DFT results

- a-Y2O3, Zr substituting for Y (Zr_Y), mean over sites: hybrid DFT (HSE06) (remark: this method failed its lab check; a learned potential made the glass; only 3 of 6 sites gave a value) effective correlation energy U_eff at q = 0 0.05 eV
- a-Zr2Al2O7, P substituting for Al (P_Al), mean over sites: hybrid DFT (HSE06) (remark: this method failed its lab check; a learned potential made the glass; only 3 of 6 sites gave a value) effective correlation energy U_eff at q = +1 -1.63 eV, effective correlation energy U_eff at q = 0 1.73 eV
- amorphous GeO2, Co on Ge's site, mean over sites: hybrid DFT (HSE06) (remark: this method failed its lab check; a learned potential made the glass; only 2 of 6 sites gave a value) effective correlation energy U_eff at q = 0 2.08 eV
- a-Si2N2O, S substituting for N (S_N), mean over sites: hybrid DFT (HSE06) (remark: this method failed its lab check in oxides; a learned potential made the glass; only 1 of 6 sites gave a value) effective correlation energy U_eff at q = +1 2.86 eV